- WMoSe4 [P-6m2, #187], H in an interstitial position (H_{i}): DD-RSH-CAM transition level above valence band (+1/0) 1.25 eV, transition level below conduction band (+1/0) 0.17 eV, transition level above valence band (0/-1) 1.40 eV, transition level below conduction band (0/-1) 0.02 eV
- Li3Ni2RuO6 [C2]: r2SCAN+U bulk modulus 137 GPa
- tetragonal FeNi(100) on cubic Fe(110): r2SCAN+rVV10 work of separation 4.67 J/m², shortest distance across 2.26 Å, contact potential -0.51 eV
- Ti2NbO6 [P42/mnm, #136]: r²SCAN magnetic moment 0.11 μB per atom
- monoclinic NaSbS2 [C2/c]: r2SCANh formation energy -0.81 eV per atom
- Sr2LaAl9 [R-3m, #166]: r²SCAN electrons per atom (filled shells, La 5d) 2.3, band centre from the Fermi level (filled shells, La 5d) -2.11 eV, electrons per atom (filled shells, La 4f) 0.2, band centre from the Fermi level (filled shells, La 4f) -1.36 eV, electrons per atom (filled shells, Al 3p) 2.3, band centre from the Fermi level (filled shells, Al 3p) -3.17 eV
- CaSeO4·2H2O [C2/c, #15], mobile holes (h⁺): r2SCAN+SOC (remark: The holes are so heavy that they may hop rather than move in bands, which the calculation assumes) Seebeck coefficient at 600 K (doping 1e+18 per cm³) 832 μV/K, Seebeck coefficient at 600 K (doping 1e+19 per cm³) 634 μV/K, Seebeck coefficient at 600 K (doping 1e+20 per cm³) 436 μV/K, Seebeck coefficient at 600 K (doping 1e+21 per cm³) 237 μV/K
- Ag3SbS4 [Pmn21]: HSE06+SOC undoped carriers of each sign (900 K) 2.6e+16 per cm³
- KCr(SO4)2 [P-3, #147]: HSE computed band gap 5.03 eV
- Y3GaS6 [Cmc21, #36], small hole polaron: r²SCAN trapping energy 0.28 eV, level above valence band 1.07 eV, distortion energy 0.79 eV
- Ca2YbRuO6 [P21/c, #14], T/K = 600: r²SCAN frequency below which heat is carried in 100 nm grains (50%) 68 cm-1, frequency below which heat is carried in 100 nm grains (90%) 212 cm-1
- LiIn2SbTe2 [I-4m2, #119]: PET-OMAD-S (machine-learned potential) lowest optical phonon at the zone centre (negative if imaginary) 37.90 cm⁻¹
- Bi2MgTiO6 [R3, #146]: r²SCAN (remark: signs depend on the cell's orientation) second-harmonic coefficient (d33) -8.82 pm/V, second-harmonic coefficient (d31) -6.55 pm/V, second-harmonic coefficient (d11) -2.19 pm/V, second-harmonic coefficient (d22) 1.53 pm/V
- Sr2Rh2Ga [Immm, #71]: r²SCAN mean Bader charge (Sr) 1.26 e, mean Bader charge (Rh) -1.25 e, mean Bader charge (Ga) -0.02 e
- Ta6Co6Si [R-3m, #166]: r²SCAN bulk modulus 253 GPa
- c-In2O3, O-Sn pair (O_{i}–Sn_{In}): PBE0 transition level above valence band (+1/-1) 2.45 eV
- BaNiN3 [C2/m, #12]: r2SCAN+SOC (remark: The undoped crystal's own electrons and holes change the coefficient by 10 μV/K or more up to 10¹⁹ per cm³ at 600 K and up to 10²⁰ at 900 K, and the second set's often at heavier doping and lower temperature too. Those values, of which some even have their sign reversed, hang on the gap, and on giving electrons and holes the same relaxation time. r2SCAN usually makes a gap too narrow. HSE06 gives these bands a gap of 1.66 eV; The holes are so heavy that they may hop rather than move in bands, which the calculation assumes) undoped Seebeck coefficient (300 K) -160 μV/K, undoped Seebeck coefficient (600 K) -98 μV/K, undoped Seebeck coefficient (900 K) -56 μV/K
- Ga2RuO7 [Pa-3, #205]: r2SCAN+rVV10 magnetic moment 0.00 μB per atom
- Ge3Si11 [R3m, #160]: PET-OMat-S (machine-learned potential) bulk modulus 81 GPa
- RbAgCdTe2 [I-4m2, #119]: DD-r2SCANH computed smallest direct gap 2.046 eV
- AgGeF5 [C2/c]: r2SCAN+SOC valence spin splitting 0.00 meV, valence spin splitting coefficient α 0.00 eV Å, conduction spin splitting 0.00 meV, conduction spin splitting coefficient α 0.00 eV Å
- Pd2Se [C2/c, #15]: r²SCAN interband ε2 (3 eV) 10, interband ε2 (5 eV) 5.2
- Cu3AuZn2 [C2/c, #15]: r²SCAN states at the Fermi level 0.33 per eV per atom
- Ni6AlSn [P4/mmm]: r²SCAN electrons per atom (filled shells, Sn 5p) 2.9, band centre from the Fermi level (filled shells, Sn 5p) -4.60 eV